Formula	Symmetry	Method	Unit cell volume (12 atoms) [Å³]
GaAl5P5As	P3m1	PET-OMat-S (machine-learned potential)	255.7